We ran r²SCAN on VCrFe2 (F-43m) (remark: doubtful; another spin order may be lower) and found that its magnetic moment is 2.91 μB per formula unit.
We ran r²SCAN+rVV10 on SnSb2 (No. 123) and found that its magnetic moment per formula unit is 0.00 μB.
When LiSnTe2 (No. 166) is calculated with r²SCAN+rVV10, the total magnetic moment is 0.00 μB/formula unit.
When ScAl (No. 166) is calculated with r²SCAN (remark: the magnetic order is undecided), the net moment per formula unit is 0.3 μB.
When CrFCl2 (Immm) is calculated with rev-vdW-DF2 (remark: other calculations of this phase find no net moment), the total magnetic moment is 3.0 μB per formula unit.
We ran r²SCAN+rVV10 on KLiNp2Br8 (No. 2) and found that its net moment per formula unit is 8.00 μB.
When Pb2CoWO6 (R3) is calculated with PBE, the magnetic moment is 0.00 μB per formula unit.
We ran MVS on CsCo2S2 (No. 139) (remark: other calculations of this phase find no net moment) and found that its total magnetic moment is 5.00 μB/formula unit.